{"compound": "struvite-(K) (KMgPO4·6H2O)", "method": "r²SCAN+rVV10 and r²SCAN", "strongest IR peak position [1/cm]": 3176, "integrated IR intensity (strongest peak) [km/mol]": 4805, "total integrated IR intensity [km/mol]": 34138, "highest longitudinal-optic (LO) polar mode frequency [1/cm]": 3527}
{"compound": "Bi2In4S9", "space_group": "P-3c1", "method": "r²SCAN", "strongest IR peak position [1/cm]": 199, "integrated IR intensity (strongest peak) [km/mol]": 3848, "total integrated IR intensity [km/mol]": 10484, "highest longitudinal-optic (LO) polar mode frequency [1/cm]": 313}
{"compound": "Sc2Ti2O5Se2", "space_group": "I4/mmm", "method": "r²SCAN", "strongest IR peak position [1/cm]": 244, "integrated IR intensity (strongest peak) [km/mol]": 5766, "total integrated IR intensity [km/mol]": 20425, "highest longitudinal-optic (LO) polar mode frequency [1/cm]": 1018}
{"compound": "beta-MgMoO4", "method": "r²SCAN", "strongest IR peak position [1/cm]": 729, "integrated IR intensity (strongest peak) [km/mol]": 670, "total integrated IR intensity [km/mol]": 3964, "highest longitudinal-optic (LO) polar mode frequency [1/cm]": 1025}
{"compound": "zinc-blende ZnTe", "method": "r²SCAN+rVV10 and r²SCAN", "strongest IR peak position [1/cm]": 181, "integrated IR intensity (strongest peak) [km/mol]": 271, "total integrated IR intensity [km/mol]": 271, "highest longitudinal-optic (LO) polar mode frequency [1/cm]": 207, "measured": "zone-centre LO phonon = 26 meV, or 210 cm⁻¹"}
{"compound": "NaSi2O4(OH)·H2O", "space_group": "Fdd2", "method": "r²SCAN", "strongest IR peak position [1/cm]": 2549, "integrated IR intensity (strongest peak) [km/mol]": 2721, "total integrated IR intensity [km/mol]": 12468, "highest longitudinal-optic (LO) polar mode frequency [1/cm]": 3675}
{"compound": "Mg2CoNb2O8", "space_group": "C2/c", "method": "r²SCAN+U and HSE06", "strongest IR peak position [1/cm]": 668, "integrated IR intensity (strongest peak) [km/mol]": 1670, "total integrated IR intensity [km/mol]": 13201, "highest longitudinal-optic (LO) polar mode frequency [1/cm]": 865}
{"compound": "Fe2MoO4", "space_group": "C2/m", "method": "r²SCAN+U and HSE06", "strongest IR peak position [1/cm]": 564, "integrated IR intensity (strongest peak) [km/mol]": 1116, "total integrated IR intensity [km/mol]": 4999, "highest longitudinal-optic (LO) polar mode frequency [1/cm]": 676}
{"compound": "Ca2Mg2As3", "space_group": "C2/m", "method": "r²SCAN", "strongest IR peak position [1/cm]": 185, "integrated IR intensity (strongest peak) [km/mol]": 442, "total integrated IR intensity [km/mol]": 2456, "highest longitudinal-optic (LO) polar mode frequency [1/cm]": 327}
{"compound": "PbZrO4", "space_group": "I4_1md", "method": "r²SCAN", "strongest IR peak position [1/cm]": 318, "integrated IR intensity (strongest peak) [km/mol]": 2709, "total integrated IR intensity [km/mol]": 7484, "highest longitudinal-optic (LO) polar mode frequency [1/cm]": 666}
{"compound": "CsGdS2", "space_group": "R-3m", "method": "r²SCAN+rVV10 and HSE06", "strongest IR peak position [1/cm]": 171, "integrated IR intensity (strongest peak) [km/mol]": 1139, "total integrated IR intensity [km/mol]": 1462, "highest longitudinal-optic (LO) polar mode frequency [1/cm]": 287}
{"compound": "Mg2CdS3", "space_group": "Fdd2", "method": "r²SCAN", "strongest IR peak position [1/cm]": 347, "integrated IR intensity (strongest peak) [km/mol]": 321, "total integrated IR intensity [km/mol]": 2065, "highest longitudinal-optic (LO) polar mode frequency [1/cm]": 407}
{"compound": "ScTaO4", "space_group": "P21/c", "method": "r²SCAN", "strongest IR peak position [1/cm]": 286, "integrated IR intensity (strongest peak) [km/mol]": 1678, "total integrated IR intensity [km/mol]": 9534, "highest longitudinal-optic (LO) polar mode frequency [1/cm]": 785}
{"compound": "Sr2Pt3O8", "space_group": "C2/m", "method": "r²SCAN", "strongest IR peak position [1/cm]": 529, "integrated IR intensity (strongest peak) [km/mol]": 1284, "total integrated IR intensity [km/mol]": 6448, "highest longitudinal-optic (LO) polar mode frequency [1/cm]": 651}
{"compound": "LaB2O4Cl", "space_group": "P-1", "method": "r²SCAN", "strongest IR peak position [1/cm]": 1387, "integrated IR intensity (strongest peak) [km/mol]": 2294, "total integrated IR intensity [km/mol]": 7289, "highest longitudinal-optic (LO) polar mode frequency [1/cm]": 1565}
{"compound": "CoMoTeO6", "space_group": "P21212", "method": "r²SCAN+U+rVV10 and HSE06", "strongest IR peak position [1/cm]": 661, "integrated IR intensity (strongest peak) [km/mol]": 1469, "total integrated IR intensity [km/mol]": 8639, "highest longitudinal-optic (LO) polar mode frequency [1/cm]": 981}
{"compound": "(O2)SnF5", "space_group": "C2", "method": "r²SCAN+rVV10 and HSE06", "strongest IR peak position [1/cm]": 621, "integrated IR intensity (strongest peak) [km/mol]": 324, "total integrated IR intensity [km/mol]": 2242, "highest longitudinal-optic (LO) polar mode frequency [1/cm]": 1804}
{"compound": "C12H8Br2MnN4", "space_group": "Pnnm", "method": "r²SCAN+rVV10 and HSE06", "strongest IR peak position [1/cm]": 701, "integrated IR intensity (strongest peak) [km/mol]": 199, "total integrated IR intensity [km/mol]": 1966, "highest longitudinal-optic (LO) polar mode frequency [1/cm]": 3224}
{"compound": "Sr2ZnO3", "space_group": "Pnma", "method": "r²SCAN", "strongest IR peak position [1/cm]": 271, "integrated IR intensity (strongest peak) [km/mol]": 698, "total integrated IR intensity [km/mol]": 3384, "highest longitudinal-optic (LO) polar mode frequency [1/cm]": 550}
{"compound": "MnIn2F6", "space_group": "P-1", "method": "r²SCAN+U and HSE06", "strongest IR peak position [1/cm]": 450, "integrated IR intensity (strongest peak) [km/mol]": 494, "total integrated IR intensity [km/mol]": 2748, "highest longitudinal-optic (LO) polar mode frequency [1/cm]": 547}
{"compound": "AgSnTeO6", "space_group": "C2/c", "method": "r²SCAN and HSE06", "strongest IR peak position [1/cm]": 532, "integrated IR intensity (strongest peak) [km/mol]": 1539, "total integrated IR intensity [km/mol]": 6281, "highest longitudinal-optic (LO) polar mode frequency [1/cm]": 709}
{"compound": "LiZnSb", "space_group": "F-43m", "method": "r²SCAN", "strongest IR peak position [1/cm]": 291, "integrated IR intensity (strongest peak) [km/mol]": 597, "total integrated IR intensity [km/mol]": 931, "highest longitudinal-optic (LO) polar mode frequency [1/cm]": 314}
{"compound": "Sr6N2Te3", "space_group": "I4/mmm", "method": "r²SCAN+rVV10 and r²SCAN", "strongest IR peak position [1/cm]": 269, "integrated IR intensity (strongest peak) [km/mol]": 4786, "total integrated IR intensity [km/mol]": 7138, "highest longitudinal-optic (LO) polar mode frequency [1/cm]": 473}
{"compound": "MgNb2S4", "space_group": "Pnnm", "method": "r²SCAN", "strongest IR peak position [1/cm]": 273, "integrated IR intensity (strongest peak) [km/mol]": 329, "total integrated IR intensity [km/mol]": 1152, "highest longitudinal-optic (LO) polar mode frequency [1/cm]": 437}
{"compound": "CsMn4Cl9", "space_group": "I4_1/a", "method": "r²SCAN+U+rVV10 and HSE06", "strongest IR peak position [1/cm]": 202, "integrated IR intensity (strongest peak) [km/mol]": 691, "total integrated IR intensity [km/mol]": 2207, "highest longitudinal-optic (LO) polar mode frequency [1/cm]": 290}
{"compound": "Mn4SnO8", "space_group": "C2/m", "method": "r²SCAN+U and HSE06", "strongest IR peak position [1/cm]": 479, "integrated IR intensity (strongest peak) [km/mol]": 3700, "total integrated IR intensity [km/mol]": 9799, "highest longitudinal-optic (LO) polar mode frequency [1/cm]": 745}
{"compound": "CaMgTe2", "space_group": "R-3m", "method": "r²SCAN+rVV10 and r²SCAN", "strongest IR peak position [1/cm]": 162, "integrated IR intensity (strongest peak) [km/mol]": 998, "total integrated IR intensity [km/mol]": 1497, "highest longitudinal-optic (LO) polar mode frequency [1/cm]": 258}
{"compound": "FeInF6", "space_group": "R-3", "method": "r²SCAN+U and HSE06", "strongest IR peak position [1/cm]": 508, "integrated IR intensity (strongest peak) [km/mol]": 1041, "total integrated IR intensity [km/mol]": 2601, "highest longitudinal-optic (LO) polar mode frequency [1/cm]": 638}
{"compound": "Rb5SiO4(OH)", "space_group": "C2/m", "method": "r²SCAN", "strongest IR peak position [1/cm]": 855, "integrated IR intensity (strongest peak) [km/mol]": 736, "total integrated IR intensity [km/mol]": 4241, "highest longitudinal-optic (LO) polar mode frequency [1/cm]": 3784}
{"compound": "SrGa4O7", "space_group": "Pmn2_1", "method": "r²SCAN", "strongest IR peak position [1/cm]": 714, "integrated IR intensity (strongest peak) [km/mol]": 829, "total integrated IR intensity [km/mol]": 6321, "highest longitudinal-optic (LO) polar mode frequency [1/cm]": 792}
{"compound": "MgAl2Te2Se2", "space_group": "P1", "method": "r²SCAN+rVV10 and r²SCAN", "strongest IR peak position [1/cm]": 286, "integrated IR intensity (strongest peak) [km/mol]": 367, "total integrated IR intensity [km/mol]": 2254, "highest longitudinal-optic (LO) polar mode frequency [1/cm]": 379}
{"compound": "HgCdTe2", "space_group": "Pnma", "method": "r²SCAN+rVV10 and r²SCAN", "strongest IR peak position [1/cm]": 128, "integrated IR intensity (strongest peak) [km/mol]": 163, "total integrated IR intensity [km/mol]": 446, "highest longitudinal-optic (LO) polar mode frequency [1/cm]": 176}